Compound; Symmetry; Method; Result
Sr2RhRuO8; P1; r2SCAN; "energy above the convex hull 117 meV atom⁻¹; cohesive energy (E_coh) 4.75 eV atom⁻¹; theoretical density 4.84 g cm⁻³"
Ge8Se7S; Cc; HSE06; calculated E_g 0.91 eV
Nb2P5; Pnma; r2SCAN; "Drude plasma frequency 2.50 eV; v_F,rms 2.91 ×10⁵ m/s; ρ_0λ product 24.9 ×10⁻¹⁶ Ω m²; min. plasma freq. 2.38 eV; largest principal plasma frequency 2.56 eV; figure of merit ρλ along the optimal transport axis 22.6 ×10⁻¹⁶ Ω m²"
V3Pt/CdSe (0001) interface; -; r2SCAN; specific interfacial energy 1.03 J/m²